With DFT-HSE06, we obtain for Ti3Pd in Pm-3n an average volume per atom of 15.9 Å3/atom.

With DFT-r2SCAN, we obtain for AgCu7 in Pmmm a plasma frequency of 8.6 eV, an RMS Fermi speed of 1.10 ×10⁶ m/s, an Allen–Dynes logarithmically averaged phonon energy of 17 meV, a λ-weighted rms phonon frequency √⟨ω²⟩ of 19 meV, an Eliashberg function moment 2∫ω α²F(ω) dω of 49 meV² and a phonon energy at 50% of the integrated e-ph coupling strength λ of 18 meV.

With DFT-r2SCAN, we obtain for Cd3O6Y2 in R3m an average volume per atom of 16.0 Å3/atom.

With r2SCAN+rVV10, we obtain for Ba2Cl3I in P-4m2 an in-plane electron effective mass m*ab of 0.94 mₑ and an electron effective mass me* along the c direction of 1.1 mₑ.

With r2SCAN+rVV10, we obtain for Be4SeTe3 in P-4m2 a ρ of 4.92 g/cc, an E_compound − E_competing phases of 28 meV/atom and an E_coh of 3.77 eV per atom.

With DFT-r2SCAN, we obtain for AgCsS3 in C2/c a hole effective mass (harmonic mean over directions) of 1.848 mₑ.

With DFT-r2SCAN, we obtain for Pd9CuSn2 in P4/mmm a closest Pd–Cu contact distance of 2.71 Å, a closest Pd–Pd contact distance of 2.71 Å and a closest Pd–Sn contact distance of 2.79 Å.

With HSE06+SOC, we obtain for Ba2SiTe4 in P21/m an undoped conductivity σ divided by scattering time τ at 900 K of 0.00029 ×10¹⁸ per Ω m s.